CaCuGe (calcium copper germanide) (Pnma) / r²SCAN / Re(ε) at 633 nm: 11 / optical dielectric constant (imaginary part, 633 nm): 15
La3Rh7P4 (lanthanum rhodium phosphide) (C2/m) / r²SCAN / Re(ε) at 633 nm: 4.8 / optical dielectric constant (imaginary part, 633 nm): 20
intermetallic Pt4Cu4Au5 (I4/m) / r²SCAN / Re(ε) at 633 nm: -11 / optical dielectric constant (imaginary part, 633 nm): 19
TmNiGa (Pnma) / r²SCAN / Re(ε) at 633 nm: -3.2 / optical dielectric constant (imaginary part, 633 nm): 19
intermetallic Ta4FeNi (I422) / r²SCAN / Re(ε) at 633 nm: 0.63 / optical dielectric constant (imaginary part, 633 nm): 29
La2Rh3Ga2 (Cmcm) / r²SCAN / Re(ε) at 633 nm: -1.4 / optical dielectric constant (imaginary part, 633 nm): 24
EuSn3 (Pm-3m) / r²SCAN / Re(ε) at 633 nm: -24 / optical dielectric constant (imaginary part, 633 nm): 26
NiPdGe2 (nickel palladium germanide) (P2_1/m) / r²SCAN / Re(ε) at 633 nm: 1.9 / optical dielectric constant (imaginary part, 633 nm): 23
Y2ScAl2 (P4/mbm) / r²SCAN / Re(ε) at 633 nm: -3.9 / optical dielectric constant (imaginary part, 633 nm): 9.4
CaPd2Al5 (Immm) / r²SCAN / Re(ε) at 633 nm: -5.3 / optical dielectric constant (imaginary part, 633 nm): 18
Mn5SiC (Cmcm) / r²SCAN / Re(ε) at 633 nm: 4.4 / optical dielectric constant (imaginary part, 633 nm): 22
intermetallic HfAgZn (P4/nmm) / r²SCAN / Re(ε) at 633 nm: -0.87 / optical dielectric constant (imaginary part, 633 nm): 22